Calculated properties

formula & space group & theory & remark & result \\
\hline
orthorhombic Ni$_4$ZrTi$_2$Si$_4$ & Immm & HSE06 & - & unit cell volume (Z = 2) 287.9 Å³; volume per atom 13.09 Å³ \\
monoclinic AlTi & P2$_1$/m & PBEsol & doubtful: it relaxed to a cell whose proportions differ from the given one's by over 8% & cell volume (Z = 2) 63.08 Å³ \\
Ta3Nb3Rh2 & R32 & r2SCAN & - & unit cell volume (hexagonal axes, 24 atoms) 408.2 Å³; volume per atom 17.01 Å³ \\
monoclinic VBeYO$_4$ & P2$_1$/m & r2SCAN & - & unit-cell volume 146.0 Å³; number of atoms in the cell 14; volume per atom 10.43 Å³ \\